Computed values

According to r2SCAN meta-GGA, Ba2Zn7F18 (P-1) has a vibrational free energy (50 K) of 45 meV/atom, a vibrational free energy (100 K) of 42 meV/atom, a vibrational free energy (200 K) of 29 meV/atom, a vibrational free energy (298 K) of 6 meV/atom, a vibrational free energy (600 K) of -105 meV/atom and a vibrational free energy (1000 K) of -311 meV/atom.
According to r2SCAN+rVV10, Pr₂B₄O₈ICl (P1, triclinic) has a volume of 13.9 Å³ per atom.
At the HSE06 hybrid DFT level, AuInS2 (Pmn21) shows a calculated band gap of 0.00 eV.
At the r2SCAN+rVV10 with HSE06 band edges level, Ba replacing K in K₂TeI₆ (P2₁/c, monoclinic) (in equilibrium with the host's decomposition products) (remark: further charges may be stable) shows a formation energy with Fermi level at valence band top (charge +1) of -0.77 eV, a formation energy with Fermi level at valence band top (charge 0) of 0.63 eV and a formation energy with Fermi level at valence band top (charge -1) of 3.02 eV.
According to AM05, GaAl₆As₅Sb₂ (R3m, rhombohedral) (remark: doubtful: it includes the strain energy of another functional's geometry) has a formation energy of -0.27 eV per atom.
According to r2SCAN+rVV10 with HSE06 band edges, F replacing Te in Ba₂Ge₂Te₅ (Pna2₁, orthorhombic) (Wyckoff 4a (0.08, 0.7, 0.55), at the chemical potential limit that most favors the defect) has a formation energy with Fermi level at valence band top (charge +1) of 0.65 eV, a formation energy with Fermi level at valence band top (charge 0) of 1.85 eV and a formation energy with Fermi level at valence band top (charge -1) of 2.17 eV.
According to r2SCAN with HSE06 band edges, a Ta-site vacancy in Ba₃CdTa₂O₉ (P3̄m1, trigonal) (defect formation energy minimized over growth conditions) has a formation energy with Fermi level in mid gap of 2.82 eV.
According to PET-MAD-S 1.6 (machine-learned potential), TiTaAl (P6₃/mmc, hexagonal) has an elastic constant C44 of 72.21 GPa, a Poisson's ratio (Hill average) of 0.236, a longitudinal speed of sound in a polycrystal of 5.488 km/s, a transverse speed of sound in a polycrystal of 3.226 km/s and an elastic Debye temperature of 417.3 K.